[hybrid DFT (HSE06)] Ba₂BS₆ [P2₁/c, #14]: calculated band gap = 3.24 eV
[r2SCAN+U] Cs₂NpBr₅Cl [I4mm, #107]: electrons per atom (filled shells, Cs 5p) = 6.0, band centre from the valence band top (filled shells, Cs 5p) = -6.62 eV, electrons per atom (filled shells, Np 6d) = 2.3, electrons per atom (filled shells, Np 5f) = 3.8, band centre from the valence band top (filled shells, Np 5f) = -0.74 eV, electrons per atom (filled shells, Br 4p) = 5.4
[DFT (r2SCAN)] Hf3ZnAl3Si2 [P-62m]: volume = 16.4 Å³/atom
[DFT (r2SCAN)] NbVCrRu [P4mm, #99] (remark: metallic, and in good metals electrons carry most of the heat): bulk over shear modulus = 1.95, longitudinal sound speed = 5.77 km/s, transverse sound speed = 3.19 km/s, mean sound speed = 3.55 km/s, Debye temperature = 438 K, minimum lattice thermal conductivity = 1.2 W/(m K)
[DFT (r2SCAN)] Ca2Cu4ZnGe3 [P-4m2]: reflectance (450 nm) = 50 %, reflectance (550 nm) = 58 %, reflectance (633 nm) = 65 %, reflectance (650 nm) = 66 %
[r2SCAN with HSE06 band edges] fergusonite yttrium tantalate [C2/c, #15], Mg_{Y} center, at the allowed chemical potentials that minimize its formation energy (remark: further charges may be stable): formation energy with Fermi level at valence band top (charge +1) = 2.37 eV, formation energy with Fermi level at valence band top (charge -1) = 3.49 eV
[r2SCAN with spin–orbit coupling] AgIn₃As₂S₂ [P-4m2, #115] (remark: The undoped crystal's own electrons and holes change the coefficient by 10 μV/K or more up to 10¹⁸ per cm³ at 300 K, up to 10¹⁹ at 600 K and up to 10²⁰ at 900 K, and the second set's often at heavier doping and lower temperature too. Those values, of which some even have their sign reversed, hang on the gap, and on giving electrons and holes the same relaxation time. r2SCAN usually makes a gap too narrow): undoped Seebeck coefficient with scattering by density of states (300 K) = -283 μV/K, undoped Seebeck coefficient with scattering by density of states (600 K) = -125 μV/K, undoped Seebeck coefficient with scattering by density of states (900 K) = -83 μV/K
[r2SCAN+rVV10] trigonal PtSe₂ (0001)/monoclinic ZrO₂ (110) (remark: this method failed a lab check: work of separation): work of separation = 0.46 J/m²
[DFT (r2SCAN)] a-ZnO–Al₂O₃ (87 mol% ZnO, 13 mol% Al₂O₃) (remark: a learned potential made the glass): static dielectric constant = 11.655
[r2SCAN+rVV10] C₂₁H₁₄BrNO [P-1, #2]: energy above hull = 256 meV/atom, cohesive energy = 5.35 eV/atom, density = 1.63 g/cm³
[DFT (r2SCAN)] Ca₃Zn₃Ga [C2/m, #12]: interband ε2 (0.5 eV) = 89, interband ε2 (0.75 eV) = 47, interband ε2 (1 eV) = 31, interband ε2 (1.25 eV) = 22, interband ε2 (1.5 eV) = 19, interband ε2 (2 eV) = 12
[DFT (r2SCAN)] Fe₃Pd₄ [I4/mmm, #139]: net moment = 1.55 μB/atom
[r2SCAN+rVV10] Au (001) coating on wurtzite-structured GaN (10−10) (remark: this method failed its lab check): work of separation = 1.63 J/m², work of adhesion (at most twice the metal's surface energy) = 1.63 J/m², contact angle = 80 degrees
[r2SCAN with HSE06 band edges] YAB (YAB), Mg_{Al} center (remark: further charges may be stable): zero phonon line (electron capture at charge 0) = 5.62 eV, relaxation energy (electron capture at charge 0) = 1.40 eV, mean phonon energy (electron capture at charge 0) = 101 meV, lower bound on the Huang Rhys factor (electron capture at charge 0) = 13.9, classical barrier to nonradiative capture (electron capture at charge 0) = 3.20 eV, emission peak if radiative (electron capture at charge 0) = 4.23 eV
[r2SCAN+rVV10] RbKGe2Br6 [C2/c]: nearest neighbours (Ge–Br) = 2.48 Å, nearest neighbours (K–Br) = 3.36 Å, nearest neighbours (Rb–Br) = 3.41 Å
[DFT (r2SCAN)] Zn₅Ga [Cmmm, #65]: states at the Fermi level per eV per atom of its element (Zn 3d) = 0.010, states at the Fermi level per eV per atom of its element (Ga 4s) = 0.073, states at the Fermi level per eV per atom of its element (Ga 4p) = 0.38
[r2SCAN with HSE06 band edges] YCuW₂O₈ [P-1, #2], Hᵢ center: unpaired electrons (charge +1) = 0.00, unpaired electrons (charge 0) = 1, unpaired electrons (charge -1) = 0.00
[DFT (r2SCAN)] Y₂CuGa₅ [I4mm, #107]: plasma frequency = 3.71 eV, rms Fermi velocity = 6.64 ×10⁵ m/s, resistivity times mean free path = 26.0 ×10⁻¹⁶ Ω m², lowest plasma frequency = 3.51 eV, highest plasma frequency = 3.81 eV, resistivity times mean free path along best axis = 24.9 ×10⁻¹⁶ Ω m²
[DFT (r2SCAN)] BaAl₄O₇ [C2/c, #15]: density = 3.58 g/cm³, energy above competing phases = 17 meV/atom, cohesive energy = 6.33 eV/atom
[DFT-PBEsol] BeAlCrSe4 [Imma]: bulk modulus = 80 GPa
[r2SCAN+rVV10] La₃Te₅ [P6₃/mcm, #193]: states at Fermi level with spin-orbit coupling = 0.06 per eV per atom
[DFT (r2SCAN)] Tl₂Ba₂AgO₆ [C2/m, #12]: electrons per atom (filled shells, Ba 5p) = 5.9, band centre from the Fermi level (filled shells, Ba 5p) = -12.40 eV, electrons per atom (filled shells, O 2p) = 4.9, band centre from the Fermi level (filled shells, O 2p) = -3.59 eV
[CHGNet 0.3.0 (machine-learned potential)] BaCoCu₂O₄ [P4/mmm, #123]: shear modulus (Hill average) = 24.10 GPa, Young's modulus (Hill average) = 64.11 GPa, elastic constant C11 = 189.0 GPa, elastic constant C12 = 91.87 GPa, elastic constant C13 = 28.43 GPa, elastic constant C33 = 48.33 GPa
[r2SCAN+D3(BJ)] Zr₂Sn₂PtS₁₀ [P-3m1, #164], under 1 GPa: volume = 21.3 Å³/atom